Simulation summary

crystal  symmetry  system  theory  remark  result
ThHfN2  R-3m  (10-14) surface  DFT (r2SCAN)  -  work function 1.98 eV
4H-SiC with a La0.8Hf0.2O0.97N0.42 overlayer  -  -  r2SCAN with hybrid band edges  a learned potential made the glass; this method failed a lab check: barrier for electrons  conduction band offset (insulator relative to the semiconductor) -0.214 eV
interface of InPSb (Sb fraction 0.375) with InGaAs (In fraction 0.75), coherently strained to (001)-oriented InAs  -  -  HSE06+SOC  -  electron barrier from the first layer into the second layer -0.431 eV; hole barrier from the first layer into the second layer 0.126 eV; computed band gap of the first layer 0.531 eV; computed band gap of the second layer 0.226 eV
orthorhombic InAl3As3Bi  Amm2  -  SevenNet-l3i5 (machine-learned potential)  -  enthalpy of formation -0.25 eV per atom
monoclinic Al45V7  C2/m  (2 0 -1) face, terminated by Al over Al and Al  DFT (r2SCAN)  -  work function 4.33 eV
LuCr4Am3O12  Pm  -  r2SCAN+U shifted to the HSE06 gap  -  refractive index n for 589 nm light polarised almost normal to the a–b plane 2.22; RI at 589 nm (vibration direction 3° from a) 2.27; refractive index n_b at 589 nm 2.29
cubic SnGaAu  F-43m  -  DFT (r2SCAN)  -  cell volume per atom 22.1 Å³/atom
Tl2Ag4La2Y2Te9  C2/m  temperature: 300  Boltzmann equation in PET-MAD, on a structure that the potential relaxed and DFT didn't  -  isotropic average of the lattice thermal conductivity κ_l at 300 K from MLP-based BTE calculations 0.39 W/m-K; phonon thermal conductivity in the direction of highest conductivity at 300 K from Boltzmann transport calculations with an ML potential 0.59 W/m-K; lowest directional lattice thermal conductivity at 300 K from the Boltzmann transport equation with a machine-learning interatomic potential 0.28 W/m-K; κ_L,max/κ_L,min at 300 K (MLIP, BTE) 2.15; average isotopically pure lattice thermal conductivity at 300 K (BTE, machine-learning potential) 0.39 W/m-K; average phonon linewidth as a percentage of frequency at 300 K from a BTE calculation with a machine learning potential (MLP) 5.41 %